First-principles data

barium samarium molybdenum oxide (Ba₂SmMoO₆) in C2/m, #12 / r²SCAN+U, an upper bound / stabilisation energy of the polar phase relative to the non-polar reference 0.0 meV per atom / barrier height ΔE for switching the polarization from +P to −P 0.0 meV per atom